With DFT (PBEsol), we obtain for Nb10FeRe (I4/mmm) a volume of the unit cell of 399.5 Å³ and a number of formula units Z of 2. Calculations on BiAsTe3 (C2/m) with PET-OMAD-S+D3(BJ) (machine-learned potential) yield a volume of the unit cell of 576.9 Å³ and a number of atoms in the cell of 20. With PBE0, we obtain for cesium hexafluorobismuthate (CsBiF6) (P3m1) a volume of the unit cell of 197.8 Å³ and a number of atoms in the cell of 8. Calculations on Hf4PtPd (P4/mmm) with DFT (PBEsol) yield a volume of the unit cell of 113.0 Å³, a number of atoms in the cell of 6 and a volume per atom of 18.83 Å³. With r²SCAN+rVV10, we obtain for Sn3As4 (P-43m) a volume of the unit cell (7 atoms) of 192.8 Å³. With DFT (r2SCAN), we obtain for sodium carbide (Na2C2) (P21/c) a volume of the unit cell of 143.7 Å³, a number of formula units Z of 2 and a volume per atom of 17.96 Å³. With r²SCAN+rVV10, we obtain for CsKCd2F6 (Pmc21) a volume of the unit cell of 339.0 Å³, a number of formula units Z of 2 and a volume per atom of 16.95 Å³. Calculations on SrAuAg (Pnma) with DFT (r2SCAN) yield a volume of the unit cell (12 atoms) of 298.9 Å³. With DFT (PBEsol), we obtain for MnP-type nickel germanide a volume of the unit cell (Z = 4) of 104.8 Å³ and a volume per atom of 13.10 Å³. Calculations on Hf3Si (I-4) with DFT (r2SCAN) yield a volume of the unit cell (Z = 8) of 634.9 Å³. Calculations on K6InAs3 (P21/m) with DFT (PBE) yield a volume of the unit cell (Z = 2) of 692.8 Å³. Calculations on PtRh2Ni3Al6 (Pmm2) with AM05 yield a volume of the unit cell (12 atoms) of 152.3 Å³.